Computed values

Formula & Space group & System & Theory & Remark & Calculated bandgap [eV] \\
\hline
CdHg2SeTe2 & P3m1 & +5.4% shear strain between [1-100] and [11-20] & HSE & doubtful: the gap is so narrow that the bands may be crossed or inverted & 0.14 \\
RbAlSiTe$_4$ & P4/nbm & - & DD-r²SCANH with spin-orbit coupling & - & 2.22 \\